At the HSE06 + SOC level, valence-band holes in ordered InSe0.5S0.5 (space group No. 156) shows a maximum PF/τ at 300 K of 6.1 ×10¹⁰ W/(m K² s), a maximum PF/τ at 600 K of 16 ×10¹⁰ W/(m K² s) and a maximum PF/τ at 900 K of 26 ×10¹⁰ W/(m K² s). According to r²SCAN + SOC, valence-band holes in RuAl2 (space group No. 139) (remark: The undoped crystal's own electrons and holes change the coefficient by 10 μV/K or more up to 10¹⁹ per cm³ at 300 K, up to 10²⁰ at 600 K and up to 10²⁰ at 900 K, and the second set's often at heavier doping and lower temperature too. Those values hang on the overlap, and on giving electrons and holes the same relaxation time. HSE06 gives these bands a gap of 0.45 eV) has a maximum PF/τ at 300 K of 15 ×10¹⁰ W/(m K² s), a maximum PF/τ at 600 K of 50 ×10¹⁰ W/(m K² s) and a maximum PF/τ at 900 K of 89 ×10¹⁰ W/(m K² s). At the r²SCAN + SOC level, valence-band holes in strontium yttrium oxide (space group No. 62) shows a maximum PF/τ at 300 K of 8.2 ×10¹⁰ W/(m K² s) and a maximum PF/τ at 600 K of 15 ×10¹⁰ W/(m K² s). At the HSE06 + SOC level, n-type carriers in BaSr5Te6 (space group No. 12) shows a maximum PF/τ at 300 K of 10 ×10¹⁰ W/(m K² s), a maximum PF/τ at 600 K of 26 ×10¹⁰ W/(m K² s) and a maximum PF/τ at 900 K of 44 ×10¹⁰ W/(m K² s).